Simulation summary

LiSn2I5 in C2, +1% uniaxial strain along [100] / DFT (r2SCAN) / longest I bond length in the first coordination shell 3.447 Å / mean strain normal to the load axis -0.215 %